Calculated properties

Al7InAg16B8O32 (space group No. 82) by HSE06 -> conventional cell volume 1420 Å³, number of formula units Z 2
Ni2In-type NiMnSi by r2SCAN+rVV10 -> conventional cell volume (6 atoms) 70.74 Å³